DFT results

r2SCAN gives delafossite PdRhO2 a percent expansion of the a axis for 1% volume expansion of 0.46 and a % change in c per 1% change in cell volume of 0.08.
r2SCAN gives Ba3PdAl10O20 (space group C2/m, No. 12) a percent expansion of the a axis for 1% volume expansion of 0.41, a percent change in lattice parameter b per 1% change in volume of 0.31 and a % change in c per 1% change in cell volume of 0.30.